| Crystal | Space group | Method | Remark | Result |
|---|---|---|---|---|
| Ba1 O8 Se1 V2 | Pnma | AM05 | - | unit cell volume (48 atoms) 691.2 Å³ |
| ordered Mg₀.₂₅Zn₀.₇₅Ni | P4/mmm | r2SCAN meta-GGA | - | unit cell volume 95.84 Å³; number of atoms in the cell 8 |
| Na1 Sb1 Se2 | C2/c | r2SCAN meta-GGA | - | unit cell volume (Z = 4) 438.1 Å³ |
| Ag2HgGeS2Se2 | Fmm2 | HSE06 hybrid DFT | - | unit cell volume 800.0 Å³; number of formula units Z 4 |
| Kr | Im-3m | HSE06+D3 | doubtful: two programs disagree under rVV10 | unit cell volume (2 atoms) 110.7 Å³ |
| barium ruthenium arsenide (BaRuAs₂) | R-3m | HSE06 hybrid DFT | - | unit cell volume (hexagonal axes) 266.0 Å³; number of atoms in the cell 12 |
| barium aluminum tantalum oxide (Ba₂AlTaO₆) | Fm-3m | SevenNet-0 (machine-learned potential) | - | unit cell volume 523.6 Å³; number of formula units Z 4 |
| hafnium titanium silicide (HfTiSi) | I4/mmm | DFT (PBEsol) | - | unit cell volume (Z = 4) 200.2 Å³ |
| Nb-Pt compound NbPt₂ | Immm | HSE06 hybrid DFT | - | unit cell volume (6 atoms) 93.79 Å³ |
| ordered CrTe₁.₅Se₀.₅ | P2₁ | DFT (PBEsol) | - | unit cell volume (12 atoms) 259.4 Å³ |
| lead oxide (Pb₂O₃) | P-31m | r2SCAN meta-GGA | - | unit cell volume 254.6 Å³; number of atoms in the cell 10 |
| Heusler ScPd₂Sn | Fm-3m | PET-OMat-S (machine-learned potential) | - | unit cell volume (Z = 4) 286.2 Å³ |
| scandium niobium oxide (ScNbO₄) | Cmc2₁ | r2SCAN meta-GGA | - | unit cell volume (Z = 4) 304.6 Å³ |
| indium silicide (InSi) | Cmcm | DFT (PBEsol) | - | unit cell volume 171.8 Å³; number of formula units Z 4 |
| iron molybdenum oxide (FeMoO₃) | R-3 | r²SCAN+U | - | unit cell volume (hexagonal axes) 332.7 Å³; number of atoms in the cell 30 |
| Pd5Ni7 | Cmmm | DFT (PBEsol) | - | unit cell volume 295.3 Å³; number of atoms in the cell 24 |
| Ge1 Mg1 Te2 | R-3m | AM05 | - | unit cell volume (hexagonal axes) 321.1 Å³; number of atoms in the cell 12 |
| Y3SnN4 | Pm-3m | r2SCAN meta-GGA | - | unit cell volume (Z = 1) 115.9 Å³ |
| 2H-WSe2 | P63/mmc | revPBE | it relaxed far from the starting structure | unit cell volume (6 atoms) 185.9 Å³; volume per atom 30.99 Å³ |
| Y-Zn-Hg-In compound Y₆Zn₃HgIn₂ | I4mm | r²SCAN+SOC | - | unit cell volume 584.4 Å³; number of formula units Z 2 |
| S3 Se1 Sn2 | Pmc2₁ | r2SCAN meta-GGA | - | unit cell volume 282.0 Å³; number of formula units Z 2 |
| barium phosphide (Ba₃P₂) | P-3m1 | rev-vdW-DF2 | - | unit cell volume 182.6 Å³; number of atoms in the cell 5 |
| mercury phosphide (Hg₄P) | R-3m | PET-OMat-S (machine-learned potential) | doubtful: it relaxed to a cell whose proportions differ from the given one's by over 8% | unit cell volume (hexagonal axes) 367.4 Å³; number of atoms in the cell 15 |
| Ta-Mo compound TaMo₆ | C2/m | r2SCAN meta-GGA | - | unit cell volume 223.0 Å³; number of formula units Z 2 |
| Ta-W-Mo compound Ta₃WMo₂ | Amm2 | r2SCAN meta-GGA | - | unit cell volume (Z = 2) 201.5 Å³ |
| ZnCdHg2Te4 | Cm | Stillinger-Weber (force field) | - | unit cell volume 1035 Å³; number of atoms in the cell 32; volume per atom 32.34 Å³ |
| ordered ZnSe₀.₂S₀.₈ | I-4m2 | r²SCANh | - | unit cell volume (20 atoms) 403.6 Å³ |
| La2NH3 | P-3m1 | HSEsol | - | unit cell volume 76.86 Å³; number of formula units Z 1 |
| F2 Fe1 Mo1 O3 | Cmcm | PBE+U | - | unit cell volume (Z = 4) 376.9 Å³ |
| Ge1 N2 O1 Zn2 | P6₃mc | r2SCAN meta-GGA | - | unit cell volume 412.9 Å³; number of atoms in the cell 36; volume per atom 11.47 Å³ |
| Bi1 I1 S1 | P4/nmm | rev-vdW-DF2 | - | unit cell volume 198.2 Å³; number of formula units Z 2 |
| As2 Ge1 Se4 | R-3m | r²SCAN+rVV10 | - | unit cell volume (hexagonal axes) 476.3 Å³; number of atoms in the cell 21; volume per atom 22.68 Å³ |